DFT results

* orthorhombic Al₂ZnGeN₄ in #31, temperature: 300, mass of: Al, mass: 69.7: Boltzmann equation in the hybrid HSE06, with Al's mass set to 69.7 mean lattice thermal conductivity at 300 K by the Boltzmann equation in HSE06, with one element's mass changed 94.75 W/(m K), lattice thermal conductivity in its best direction at 300 K by the Boltzmann equation in HSE06, with one element's mass changed 100.36 W/(m K), lattice thermal conductivity in its worst direction at 300 K by the Boltzmann equation in HSE06, with one element's mass changed 91.65 W/(m K), ratio of the best direction's lattice thermal conductivity to the worst's at 300 K by the Boltzmann equation in HSE06, with one element's mass changed 1.09, mean lattice thermal conductivity with one isotope of each element at 300 K by the Boltzmann equation in HSE06, with one element's mass changed 101.84 W/(m K), mean width of the phonons, as a share of their frequency, at 300 K by the Boltzmann equation in HSE06, with one element's mass changed 0.43 %